When Sr₃Al₂Ge₄ (C2/m, No. 12) is calculated with HSE06 + SOC, the undoped conductivity over relaxation time (best conducting, 300 K) is 4.7 ×10¹⁸ per Ω m s, the undoped conductivity over relaxation time (best conducting, 600 K) is 7.6 ×10¹⁸ per Ω m s, the undoped conductivity over relaxation time (best conducting, 900 K) is 12 ×10¹⁸ per Ω m s, the undoped conductivity over relaxation time (second, 300 K) is 3.2 ×10¹⁸ per Ω m s, the undoped conductivity over relaxation time (second, 600 K) is 5.6 ×10¹⁸ per Ω m s and the undoped conductivity over relaxation time (second, 900 K) is 8.6 ×10¹⁸ per Ω m s. We ran r²SCAN + SOC on CaPb₂UO₆ (P2₁/c, No. 14) and found that its undoped conductivity over relaxation time (best conducting, 900 K) is 0.00049 ×10¹⁸ per Ω m s, its undoped conductivity over relaxation time (second, 900 K) is 0.00045 ×10¹⁸ per Ω m s and its undoped conductivity over relaxation time (third, 900 K) is 0.00031 ×10¹⁸ per Ω m s. We ran r²SCAN + SOC on Cu₂CdSiTeSe₃ (Cm, No. 8) (remark: The undoped crystal's own electrons and holes change the coefficient by 10 μV/K or more up to 10¹⁸ per cm³ at 600 K and up to 10¹⁹ at 900 K, and the second set's often at heavier doping and lower temperature too. Those values, of which some even have their sign reversed, hang on the gap, and on giving electrons and holes the same relaxation time. r2SCAN usually makes a gap too narrow. HSE06 gives these bands a gap of 1.28 eV) and found that its undoped conductivity over relaxation time (600 K) is 0.0082 ×10¹⁸ per Ω m s and its undoped conductivity over relaxation time (900 K) is 0.13 ×10¹⁸ per Ω m s. We ran HSE06 + SOC on Li₂PtH₂ (Immm, No. 71) and found that its undoped conductivity over relaxation time (300 K) is 370 ×10¹⁸ per Ω m s, its undoped conductivity over relaxation time (600 K) is 370 ×10¹⁸ per Ω m s and its undoped conductivity over relaxation time (900 K) is 370 ×10¹⁸ per Ω m s. When ordered Mg₀.₂₅Hg₀.₇₅Te (P4̄3m, No. 215) is calculated with r²SCAN + SOC (remark: The undoped crystal's own electrons and holes change the coefficient by 10 μV/K or more up to 10¹⁸ per cm³ at 300 K, up to 10¹⁹ at 600 K and up to 10¹⁹ at 900 K, and the second set's often at heavier doping and lower temperature too. Those values, of which some even have their sign reversed, hang on the gap, and on giving electrons and holes the same relaxation time. r2SCAN usually makes a gap too narrow. HSE06 gives these bands a gap of 0.48 eV), the undoped conductivity over relaxation time (300 K) is 0.051 ×10¹⁸ per Ω m s, the undoped conductivity over relaxation time (600 K) is 0.46 ×10¹⁸ per Ω m s and the undoped conductivity over relaxation time (900 K) is 1.2 ×10¹⁸ per Ω m s. We ran HSE06 + SOC on marcasite-type RuAs₂ and found that its undoped conductivity over relaxation time (a, 600 K) is 0.00098 ×10¹⁸ per Ω m s, its undoped conductivity over relaxation time (a, 900 K) is 0.042 ×10¹⁸ per Ω m s, its undoped conductivity over relaxation time (b, 600 K) is 0.00074 ×10¹⁸ per Ω m s, its undoped conductivity over relaxation time (b, 900 K) is 0.033 ×10¹⁸ per Ω m s, its undoped conductivity over relaxation time (c, 600 K) is 0.00094 ×10¹⁸ per Ω m s and its undoped conductivity over relaxation time (c, 900 K) is 0.042 ×10¹⁸ per Ω m s. When Ag2HgSiTe4 (I-42m) is calculated with HSE06 + SOC, the undoped conductivity over relaxation time (300 K) is 6.9e-05 ×10¹⁸ per Ω m s, the undoped conductivity over relaxation time (600 K) is 0.023 ×10¹⁸ per Ω m s and the undoped conductivity over relaxation time (900 K) is 0.22 ×10¹⁸ per Ω m s. We ran HSE06 + SOC on ScInSe₂ (R3̄m, No. 166) and found that its undoped conductivity over relaxation time (a, 300 K) is 0.00022 ×10¹⁸ per Ω m s, its undoped conductivity over relaxation time (a, 600 K) is 0.052 ×10¹⁸ per Ω m s, its undoped conductivity over relaxation time (a, 900 K) is 0.42 ×10¹⁸ per Ω m s, its undoped conductivity over relaxation time (c, 300 K) is 0.00075 ×10¹⁸ per Ω m s, its undoped conductivity over relaxation time (c, 600 K) is 0.15 ×10¹⁸ per Ω m s and its undoped conductivity over relaxation time (c, 900 K) is 1.1 ×10¹⁸ per Ω m s. When CsAu(NH₃) (C2/c, No. 15) is calculated with HSE06 + SOC, the undoped conductivity over relaxation time (600 K) is 0.00027 ×10¹⁸ per Ω m s and the undoped conductivity over relaxation time (900 K) is 0.014 ×10¹⁸ per Ω m s. We ran HSE06 + SOC on AgBiIn₄S₈ (R3m, No. 160) and found that its undoped conductivity over relaxation time (a, 600 K) is 0.015 ×10¹⁸ per Ω m s, its undoped conductivity over relaxation time (a, 900 K) is 0.20 ×10¹⁸ per Ω m s, its undoped conductivity over relaxation time (c, 600 K) is 0.019 ×10¹⁸ per Ω m s and its undoped conductivity over relaxation time (c, 900 K) is 0.26 ×10¹⁸ per Ω m s. When ordered Hg₀.₅Cd₀.₅S (Pna2₁, No. 33) is calculated with r²SCAN + SOC (remark: The undoped crystal's own electrons and holes change the coefficient by 10 μV/K or more up to 10¹⁹ per cm³ at 900 K, and the second set's often at heavier doping and lower temperature too. Those values hang on the gap, and on giving electrons and holes the same relaxation time. r2SCAN usually makes a gap too narrow. HSE06 gives these bands a gap of 1.33 eV), the undoped conductivity over relaxation time (600 K) is 0.0042 ×10¹⁸ per Ω m s and the undoped conductivity over relaxation time (900 K) is 0.079 ×10¹⁸ per Ω m s. We ran r²SCAN + SOC on Pd₃S (Cmcm, No. 63) (remark: The undoped crystal's own electrons and holes change the coefficient by 10 μV/K or more up to 10²¹ per cm³ at 300 K, up to 10²¹ at 600 K and up to 10²¹ at 900 K, and the second set's often at heavier doping and lower temperature too. Those values, of which some even have their sign reversed, hang on the overlap, and on giving electrons and holes the same relaxation time. r2SCAN can close a real gap. HSE06 gives these bands no gap) and found that its undoped conductivity over relaxation time (c, 300 K) is 100 ×10¹⁸ per Ω m s, its undoped conductivity over relaxation time (c, 600 K) is 110 ×10¹⁸ per Ω m s and its undoped conductivity over relaxation time (c, 900 K) is 130 ×10¹⁸ per Ω m s. We ran HSE06 + SOC on HfZrSeS₅ (Pm, No. 6) and found that its undoped conductivity over relaxation time (900 K) is 0.00023 ×10¹⁸ per Ω m s. When BiCuSe2 (Pnma) is calculated with r²SCAN + SOC (remark: The undoped crystal's own electrons and holes change the coefficient by 10 μV/K or more up to 10¹⁹ per cm³ at 600 K and up to 10²⁰ at 900 K, and the second set's often at heavier doping and lower temperature too. Those values, of which some even have their sign reversed, hang on the gap, and on giving electrons and holes the same relaxation time. r2SCAN usually makes a gap too narrow), the undoped conductivity over relaxation time (a, 300 K) is 0.0038 ×10¹⁸ per Ω m s, the undoped conductivity over relaxation time (a, 600 K) is 0.45 ×10¹⁸ per Ω m s, the undoped conductivity over relaxation time (a, 900 K) is 2.8 ×10¹⁸ per Ω m s, the undoped conductivity over relaxation time (b, 300 K) is 0.0025 ×10¹⁸ per Ω m s, the undoped conductivity over relaxation time (b, 600 K) is 0.29 ×10¹⁸ per Ω m s and the undoped conductivity over relaxation time (b, 900 K) is 1.8 ×10¹⁸ per Ω m s. We ran HSE06 + SOC on rubidium-intercalated graphite (RbC₈) and found that its undoped conductivity over relaxation time (300 K) is 360 ×10¹⁸ per Ω m s, its undoped conductivity over relaxation time (600 K) is 350 ×10¹⁸ per Ω m s and its undoped conductivity over relaxation time (900 K) is 350 ×10¹⁸ per Ω m s. We ran r²SCAN + SOC on Zr₂NiAs₂ (P6₃/mmc, No. 194) (remark: The undoped crystal's own electrons and holes change the coefficient by 10 μV/K or more up to 10²¹ per cm³ at 300 K, up to 10²¹ at 600 K and up to 10²¹ at 900 K, and the second set's often at heavier doping and lower temperature too. Those values, of which some even have their sign reversed, hang on the overlap, and on giving electrons and holes the same relaxation time. r2SCAN can close a real gap. HSE06 gives these bands no gap) and found that its undoped conductivity over relaxation time (300 K) is 100 ×10¹⁸ per Ω m s, its undoped conductivity over relaxation time (600 K) is 110 ×10¹⁸ per Ω m s and its undoped conductivity over relaxation time (900 K) is 110 ×10¹⁸ per Ω m s. When orthorhombic BaNi₂P₄ is calculated with HSE06 + SOC, the undoped conductivity over relaxation time (a, 300 K) is 180 ×10¹⁸ per Ω m s, the undoped conductivity over relaxation time (a, 600 K) is 180 ×10¹⁸ per Ω m s, the undoped conductivity over relaxation time (a, 900 K) is 180 ×10¹⁸ per Ω m s, the undoped conductivity over relaxation time (b, 300 K) is 390 ×10¹⁸ per Ω m s, the undoped conductivity over relaxation time (b, 600 K) is 390 ×10¹⁸ per Ω m s and the undoped conductivity over relaxation time (b, 900 K) is 380 ×10¹⁸ per Ω m s. When Ag₂CdSnTe₄ (I4̄2m, No. 121) is calculated with r²SCAN + SOC (remark: The undoped crystal's own electrons and holes change the coefficient by 10 μV/K or more up to 10¹⁹ per cm³ at 300 K, up to 10¹⁹ at 600 K and up to 10²⁰ at 900 K, and the second set's often at heavier doping and lower temperature too. Those values, of which some even have their sign reversed, hang on the gap, and on giving electrons and holes the same relaxation time. r2SCAN usually makes a gap too narrow. HSE06 gives these bands a gap of 0.38 eV), the undoped conductivity over relaxation time (a, 300 K) is 0.31 ×10¹⁸ per Ω m s, the undoped conductivity over relaxation time (a, 600 K) is 1.1 ×10¹⁸ per Ω m s, the undoped conductivity over relaxation time (a, 900 K) is 2.6 ×10¹⁸ per Ω m s, the undoped conductivity over relaxation time (c, 300 K) is 0.26 ×10¹⁸ per Ω m s, the undoped conductivity over relaxation time (c, 600 K) is 0.95 ×10¹⁸ per Ω m s and the undoped conductivity over relaxation time (c, 900 K) is 2.2 ×10¹⁸ per Ω m s. We ran HSE06 + SOC on Ba₄Sn₂O (P2₁/m, No. 11) and found that its undoped conductivity over relaxation time (300 K) is 4.2 ×10¹⁸ per Ω m s, its undoped conductivity over relaxation time (600 K) is 7.8 ×10¹⁸ per Ω m s and its undoped conductivity over relaxation time (900 K) is 11 ×10¹⁸ per Ω m s. We ran r²SCAN + SOC on BaAlGeF (P4/nmm, No. 129) (remark: The undoped crystal's own electrons and holes change the coefficient by 10 μV/K or more up to 10²⁰ per cm³ at 300 K, up to 10²¹ at 600 K and up to 10²¹ at 900 K, and the second set's often at heavier doping and lower temperature too. Those values hang on the overlap, and on giving electrons and holes the same relaxation time. r2SCAN can close a real gap. HSE06 gives these bands no gap) and found that its undoped conductivity over relaxation time (a, 300 K) is 58 ×10¹⁸ per Ω m s, its undoped conductivity over relaxation time (a, 600 K) is 65 ×10¹⁸ per Ω m s and its undoped conductivity over relaxation time (a, 900 K) is 71 ×10¹⁸ per Ω m s. We ran HSE06 + SOC on Nb₂Co₂InSb (I4̄2d, No. 122) and found that its undoped conductivity over relaxation time (a, 600 K) is 0.0013 ×10¹⁸ per Ω m s, its undoped conductivity over relaxation time (a, 900 K) is 0.045 ×10¹⁸ per Ω m s, its undoped conductivity over relaxation time (c, 600 K) is 0.00050 ×10¹⁸ per Ω m s and its undoped conductivity over relaxation time (c, 900 K) is 0.019 ×10¹⁸ per Ω m s. When NaCl-type TmBi is calculated with r²SCAN + SOC (remark: The undoped crystal's own electrons and holes change the coefficient by 10 μV/K or more up to 10²¹ per cm³ at 300 K, up to 10²¹ at 600 K and up to 10²¹ at 900 K, and the second set's often at heavier doping and lower temperature too. Those values, of which some even have their sign reversed, hang on the overlap, and on giving electrons and holes the same relaxation time. r2SCAN can close a real gap. In the DFT code and without spin-orbit coupling, HSE06 gives these bands no gap), the undoped conductivity over relaxation time (300 K) is 140 ×10¹⁸ per Ω m s, the undoped conductivity over relaxation time (600 K) is 140 ×10¹⁸ per Ω m s and the undoped conductivity over relaxation time (900 K) is 140 ×10¹⁸ per Ω m s. When AgSnSbS₄ (Imma, No. 74) is calculated with r²SCAN + SOC (remark: The undoped crystal's own electrons and holes change the coefficient by 10 μV/K or more up to 10²⁰ per cm³ at 300 K, up to 10²⁰ at 600 K and up to 10²¹ at 900 K, and the second set's often at heavier doping and lower temperature too. Those values, of which some even have their sign reversed, hang on the gap, and on giving electrons and holes the same relaxation time. r2SCAN usually makes a gap too narrow. HSE06 gives these bands a gap of 0.43 eV), the undoped conductivity over relaxation time (c, 300 K) is 0.83 ×10¹⁸ per Ω m s, the undoped conductivity over relaxation time (c, 600 K) is 3.7 ×10¹⁸ per Ω m s and the undoped conductivity over relaxation time (c, 900 K) is 8.2 ×10¹⁸ per Ω m s. We ran r²SCAN + SOC on Pb2PdCl6 (P21/c) (remark: The undoped crystal's own electrons and holes change the coefficient by 10 μV/K or more up to 10¹⁸ per cm³ at 900 K, and the second set's often at heavier doping and lower temperature too. Those values hang on the gap, and on giving electrons and holes the same relaxation time. r2SCAN usually makes a gap too narrow. HSE06 gives these bands a gap of 2.83 eV) and found that its undoped conductivity over relaxation time (900 K) is 0.00059 ×10¹⁸ per Ω m s. We ran HSE06 + SOC on Sr₃In₂P₄ (Pnnm, No. 58) and found that its undoped conductivity over relaxation time (a, 900 K) is 0.00083 ×10¹⁸ per Ω m s, its undoped conductivity over relaxation time (b, 900 K) is 0.00057 ×10¹⁸ per Ω m s and its undoped conductivity over relaxation time (c, 900 K) is 0.0022 ×10¹⁸ per Ω m s. When Ag2ZnSnTe2S2 (Fmm2) is calculated with HSE06 + SOC, the undoped conductivity over relaxation time (a, 300 K) is 0.017 ×10¹⁸ per Ω m s, the undoped conductivity over relaxation time (a, 600 K) is 0.53 ×10¹⁸ per Ω m s, the undoped conductivity over relaxation time (a, 900 K) is 2.2 ×10¹⁸ per Ω m s, the undoped conductivity over relaxation time (b, 300 K) is 0.014 ×10¹⁸ per Ω m s, the undoped conductivity over relaxation time (b, 600 K) is 0.42 ×10¹⁸ per Ω m s and the undoped conductivity over relaxation time (b, 900 K) is 1.5 ×10¹⁸ per Ω m s. We ran r²SCAN + SOC on Bi₄MgO₈ (P1̄, No. 2) (remark: The undoped crystal's own electrons and holes change the coefficient by 10 μV/K or more up to 10¹⁹ per cm³ at 900 K, and the second set's often at heavier doping and lower temperature too. Those values hang on the gap, and on giving electrons and holes the same relaxation time. r2SCAN usually makes a gap too narrow. HSE06 gives these bands a gap of 1.68 eV) and found that its undoped conductivity over relaxation time (best conducting, 600 K) is 0.00050 ×10¹⁸ per Ω m s, its undoped conductivity over relaxation time (best conducting, 900 K) is 0.028 ×10¹⁸ per Ω m s, its undoped conductivity over relaxation time (second, 600 K) is 0.00029 ×10¹⁸ per Ω m s, its undoped conductivity over relaxation time (second, 900 K) is 0.016 ×10¹⁸ per Ω m s, its undoped conductivity over relaxation time (third, 600 K) is 0.00016 ×10¹⁸ per Ω m s and its undoped conductivity over relaxation time (third, 900 K) is 0.0088 ×10¹⁸ per Ω m s. We ran r²SCAN + SOC on Ag2MgSnTe4 (I-42m) (remark: The undoped crystal's own electrons and holes change the coefficient by 10 μV/K or more up to 10¹⁹ per cm³ at 600 K and up to 10¹⁹ at 900 K, and the second set's often at heavier doping and lower temperature too. Those values, of which some even have their sign reversed, hang on the gap, and on giving electrons and holes the same relaxation time. r2SCAN usually makes a gap too narrow. HSE06 gives these bands a gap of 0.64 eV) and found that its undoped conductivity over relaxation time (300 K) is 0.0059 ×10¹⁸ per Ω m s, its undoped conductivity over relaxation time (600 K) is 0.19 ×10¹⁸ per Ω m s and its undoped conductivity over relaxation time (900 K) is 0.85 ×10¹⁸ per Ω m s. When AuIrSe₂ (R3̄m, No. 166) is calculated with r²SCAN + SOC (remark: The undoped crystal's own electrons and holes change the coefficient by 10 μV/K or more up to 10¹⁸ per cm³ at 600 K and up to 10¹⁹ at 900 K, and the second set's often at heavier doping and lower temperature too. Those values, of which some even have their sign reversed, hang on the gap, and on giving electrons and holes the same relaxation time. r2SCAN usually makes a gap too narrow. HSE06 gives these bands a gap of 1.40 eV), the undoped conductivity over relaxation time (a, 600 K) is 0.0082 ×10¹⁸ per Ω m s, the undoped conductivity over relaxation time (a, 900 K) is 0.17 ×10¹⁸ per Ω m s, the undoped conductivity over relaxation time (c, 600 K) is 0.013 ×10¹⁸ per Ω m s and the undoped conductivity over relaxation time (c, 900 K) is 0.28 ×10¹⁸ per Ω m s. We ran r²SCAN + SOC on Ba2BiAlO6 (Fm-3m) (remark: The undoped crystal's own electrons and holes change the coefficient by 10 μV/K or more up to 10¹⁸ per cm³ at 300 K, up to 10²⁰ at 600 K and up to 10²⁰ at 900 K, and the second set's often at heavier doping and lower temperature too. Those values, of which some even have their sign reversed, hang on the gap, and on giving electrons and holes the same relaxation time. r2SCAN usually makes a gap too narrow. HSE06 gives these bands a gap of 1.24 eV) and found that its undoped conductivity over relaxation time (300 K) is 0.011 ×10¹⁸ per Ω m s, its undoped conductivity over relaxation time (600 K) is 0.53 ×10¹⁸ per Ω m s and its undoped conductivity over relaxation time (900 K) is 2.1 ×10¹⁸ per Ω m s. When HgCd2O3 (Imm2) is calculated with r²SCAN + SOC (remark: The undoped crystal's own electrons and holes change the coefficient by 10 μV/K or more up to 10²⁰ per cm³ at 300 K, up to 10²⁰ at 600 K and up to 10²¹ at 900 K, and the second set's often at heavier doping and lower temperature too. Those values, of which some even have their sign reversed, hang on the gap, and on giving electrons and holes the same relaxation time. r2SCAN usually makes a gap too narrow. HSE06 gives these bands a gap of 0.29 eV), the undoped conductivity over relaxation time (300 K) is 0.88 ×10¹⁸ per Ω m s, the undoped conductivity over relaxation time (600 K) is 3.5 ×10¹⁸ per Ω m s and the undoped conductivity over relaxation time (900 K) is 6.7 ×10¹⁸ per Ω m s. We ran r²SCAN + SOC on Ba₂MgAsP (Cmc2₁, No. 36) and found that its undoped conductivity over relaxation time (600 K) is 1.7e-05 ×10¹⁸ per Ω m s and its undoped conductivity over relaxation time (900 K) is 0.0022 ×10¹⁸ per Ω m s.